{"compound": "Li12PuN6", "space_group": "R-3, no. 148", "method": "r2SCAN shifted to the HSE06 gap", "computed onset above band gap [eV]": 0.03, "onset of direct absorption at 10 per μm [eV]": 3.20, "direct absorption at 589 nm [per μm]": 0.00, "efficiency of an ideal solar cell 0.5 μm thick by direct absorption [%]": 9.7}
{"compound": "C34H44", "space_group": "P-1, no. 2", "method": "r2SCAN+rVV10 shifted to the HSE06 gap", "computed onset above band gap [eV]": 0.00, "onset of direct absorption at 10 per μm [eV]": 2.15, "efficiency of an ideal solar cell 0.5 μm thick by direct absorption [%]": 10.4}
{"compound": "CsTlPbBr6", "space_group": "P312", "method": "r2SCAN+rVV10 shifted to the HSE06 gap", "computed onset above band gap [eV]": 0.28, "onset of direct absorption at 10 per μm [eV]": 3.28, "direct absorption at 589 nm [per μm]": 0.00, "efficiency of an ideal solar cell 0.5 μm thick by direct absorption [%]": 5.5}
{"compound": "CsAgSe4", "space_group": "P2_12_12_1, no. 19", "method": "r2SCAN+rVV10 shifted to the HSE06 gap", "computed onset above band gap [eV]": 0.06, "onset of direct absorption at 10 per μm [eV]": 2.27, "direct absorption at 589 nm [per μm]": 0.00, "efficiency of an ideal solar cell 0.5 μm thick by direct absorption [%]": 19.5}